Task: estimate the SevenNet-0 (machine-learned potential) result for InO3Sc in R32.
Answer: unit cell volume (hexagonal axes) 380.0 Å³ and number of atoms in the cell 30

Task: estimate the PBE result for AgTaO3 in R-3c.
Answer: unit-cell volume (hexagonal axes) 371.6 Å³, number of formula units Z 6 and volume per atom 12.39 Å³

Q: What does r2SCAN give for Au3Mn2Pd7 in Fmmm?
A: The conventional cell volume (Z = 4) is 747.4 Å³.

Q: What does MACE-MPA-0 (machine-learned potential) give for Mo5Ta in Cmmm?
A: The conventional cell volume (Z = 2) is 192.9 Å³ and the volume per atom is 16.07 Å³.

Q: What does MACE-MPA-0 (machine-learned potential) give for SSc4Zr in C2/c?
A: The unit cell volume is 553.4 Å³, the number of atoms in the cell is 24 and the volume per atom is 23.06 Å³.

Q: What does r2SCAN give for BeCu2Se4Si in I-42m?
A: The unit cell volume (16 atoms) is 315.3 Å³.

Q: What does HSE06 give for dicalcium aluminate in Fmmm?
A: The unit-cell volume (72 atoms) is 819.6 Å³.

Task: estimate the r2SCAN+rVV10 result for CuRbS3Te in Pmn21.
Answer: conventional cell volume (24 atoms) 635.5 Å³

Task: estimate the r2SCAN result for lithium permanganate in Cmcm.
Answer: unit cell volume (Z = 4) 285.1 Å³

Task: estimate the r2SCAN+D3(BJ) result for copper(II) fluoride in Pbca.
Answer: cell volume 129.3 Å³ and number of formula units Z 4

Q: What does PBEsol give for ordered Ga0.75Al0.25Sb in P-4m2?
A: The volume of the conventional unit cell is 230.1 Å³ and the number of atoms in the cell is 8.

Task: estimate the LDA result for B6MgTi2 in P6/mmm.
Answer: volume of the unit cell (9 atoms) 76.00 Å³